Crystal  Space group  Functional  Result
CsNaZrCl₆  #163  r2SCAN+rVV10  EFG tensor eigenvalue Vzz for Cs -4.38 ×10²¹ V/m²; electric field gradient asymmetry η at the cesium nucleus 0.00; size of the Cs NMR quadrupolar coupling CQ 0.363 MHz; maximum cesium nuclear quadrupole resonance (NQR) frequency 0.078 MHz; EFG tensor eigenvalue Vzz for Na 0.195 ×10²¹ V/m²; electric field gradient asymmetry η at the sodium nucleus 0.00
MgZnSi₂O₆  #15  r2SCAN meta-GGA  vib. free energy (50 K) 89 meV per atom; vib. free energy (100 K) 88 meV per atom; vib. free energy (200 K) 82 meV per atom; vib. free energy (298 K) 70 meV per atom; vib. free energy (600 K) 0.0 meV per atom; vib. free energy (1000 K) -144 meV per atom